Compound	Space group	Theory	Result
orthorhombic Al3Mg5	Amm2	PBEsol	conventional cell volume 315.8 Å³; number of formula units Z 2; volume per atom 19.74 Å³
trigonal SSeZr	P3m1	r2SCAN+rVV10	conventional cell volume 72.77 Å³; number of atoms in the cell 3